Formula, Space group, Case, Functional, Result
triclinic C4H5ON2Br, No. 2, -, r2SCAN+rVV10, single-crystal elastic constant C11 29.0 GPa; single-crystal elastic constant C12 9.2 GPa; single-crystal elastic constant C13 12.0 GPa; single-crystal elastic constant C22 27.1 GPa; single-crystal elastic constant C23 4.0 GPa; single-crystal elastic constant C33 16.6 GPa
orthorhombic SiTe, No. 36, electron carriers, HSE06 with spin–orbit coupling, maximum S²σ/τ at room temperature 6.7 ×10¹⁰ W/(m K² s); maximum S²σ/τ at 600 K 19 ×10¹⁰ W/(m K² s); maximum S²σ/τ at 900 K 40 ×10¹⁰ W/(m K² s)
rhombohedral Pd6Bi, No. 166, -, r2SCAN meta-GGA, density of states at the Fermi energy 0.50 per eV per atom
rhombohedral Co3Sn2Se2, No. 166, -, r2SCAN meta-GGA, interband part of Im ε(ω) at a photon energy of 3 eV 16; interband part of Im ε(ω) at a photon energy of 5 eV 11
rhombohedral Ca2MnRh3, No. 166, -, r2SCAN meta-GGA, "relative change in magnetic moment per unit volumetric strain, (dM/M)/(dV/V) 0.50; bulk modulus under hydrostatic loading 109 GPa"
hexagonal TiB2, -, "-2.25% uniaxial strain along [11-20], other dimensions held", DFT (PBEsol), wavenumber of the lowest-lying optical phonon at the Brillouin zone centre (negative if imaginary) 526.8 cm-1
hexagonal ordered Ca2NCl0.5I0.5, No. 187, -, r2SCAN meta-GGA, wavenumber of the lowest-lying optical phonon at the Brillouin zone centre (negative if imaginary) 63.57 cm-1
cubic Pd7Ag, No. 225, -, r2SCAN meta-GGA, wavenumber of the lowest-lying optical phonon at the Brillouin zone centre (negative if imaginary) 93.10 cm-1